Within r2SCAN+U, high-pressure (VO)$_2$P$_2$O$_7$ (temperature: 600 K) is found to have a Λ$_{median}$ of heat-carrying phonons of 22 nm, a median group velocity of heat-carrying phonons of 3.7 km s⁻¹ and a median lifetime of heat-carrying phonons of 4.5 ps.

stannite Cu2CdGeSe4 (space group I-42m) (at 300 K) was studied in DFT-r2SCAN, where its Λ$_{median}$ of heat-carrying phonons equals 130 nm, its median group velocity of heat-carrying phonons equals 2.1 km s⁻¹ and its median lifetime of heat-carrying phonons equals 57 ps.

CdInSbSe (space group R3m, rhombohedral) (temperature: 300 K) was studied in r2SCAN+rVV10, where its Λ$_{median}$ of heat-carrying phonons equals 120 nm, its median group velocity of heat-carrying phonons equals 1.8 km s⁻¹ and its median lifetime of heat-carrying phonons equals 64 ps.

Ba$_3$Mg$_2$Cu$_2$P$_4$ (barium magnesium copper phosphide) (space group P-3m1, trigonal) (temperature: 600 K) was studied in DFT-r2SCAN, where its Λ$_{median}$ of heat-carrying phonons equals 7.0 nm, its median group velocity of heat-carrying phonons equals 2.4 km s⁻¹ and its median lifetime of heat-carrying phonons equals 3.4 ps.

Within DFT-r2SCAN, 2H-AgGaO$_2$ (temperature: 600 K) is found to have a Λ$_{median}$ of heat-carrying phonons of 17 nm, a median group velocity of heat-carrying phonons of 3.6 km s⁻¹ and a median lifetime of heat-carrying phonons of 4.9 ps.

FePS (space group P2$_1$/c, monoclinic) (temperature: 600 K) was studied in DFT-r2SCAN, where its Λ$_{median}$ of heat-carrying phonons equals 32 nm, its median group velocity of heat-carrying phonons equals 4.3 km s⁻¹ and its median lifetime of heat-carrying phonons equals 8.5 ps.

GdMnO3 (space group Pnma) (at 600 K) was studied in r2SCAN+U, where its Λ$_{median}$ of heat-carrying phonons equals 15 nm, its median group velocity of heat-carrying phonons equals 2.7 km s⁻¹ and its median lifetime of heat-carrying phonons equals 4.5 ps.

Ba$_3$MgSi$_2$ (barium magnesium silicide) (space group Ibam, orthorhombic) (temperature: 600 K) was studied in DFT-r2SCAN, where its Λ$_{median}$ of heat-carrying phonons equals 12 nm, its median group velocity of heat-carrying phonons equals 1.7 km s⁻¹ and its median lifetime of heat-carrying phonons equals 6.7 ps.

Sr$_2$NBr (space group R-3m, rhombohedral) (temperature: 300 K) was studied in DFT-r2SCAN, where its Λ$_{median}$ of heat-carrying phonons equals 14 nm, its median group velocity of heat-carrying phonons equals 2.2 km s⁻¹ and its median lifetime of heat-carrying phonons equals 6.2 ps.

Within DFT-r2SCAN, Ti$_2$Pt$_2$InSb (titanium platinum indium antimonide) (space group I-42d, tetragonal) (temperature: 300 K) is found to have a Λ$_{median}$ of heat-carrying phonons of 150 nm, a median group velocity of heat-carrying phonons of 2.4 km s⁻¹ and a median lifetime of heat-carrying phonons of 43 ps.

YZn$_3$N$_3$ (yttrium zinc nitride) (space group P6$_3$/mmc, hexagonal) (temperature: 300 K) was studied in DFT-r2SCAN, where its Λ$_{median}$ of heat-carrying phonons equals 13 nm, its median group velocity of heat-carrying phonons equals 3.0 km s⁻¹ and its median lifetime of heat-carrying phonons equals 4.9 ps.

PtSnSe (space group P213) (at 600 K) was studied in DFT-r2SCAN, where its Λ$_{median}$ of heat-carrying phonons equals 62 nm, its median group velocity of heat-carrying phonons equals 2.2 km s⁻¹ and its median lifetime of heat-carrying phonons equals 26 ps.